Task: estimate the r2SCAN result for Al7 La3 Mg2 (space group R-3m, No. 166).
Answer: unit cell volume (hexagonal axes, 36 atoms) 792.7 Å³

Task: estimate the LDA result for TiVRu2 (space group P4/mmm).
Answer: cell volume V 53.09 Å³ and number of formula units Z 1

Q: What does rev-vdW-DF2 give for S1 Se1 Sn1 (space group Pc, No. 7)?
A: The volume of the conventional unit cell is 347.0 Å³ and the number of formula units Z is 4.

Q: What does SevenNet-0 (machine-learned potential) give for In2 O3 S3 Si2 (space group P1, No. 1)?
A: The unit cell volume is 181.2 Å³ and the number of formula units Z is 1.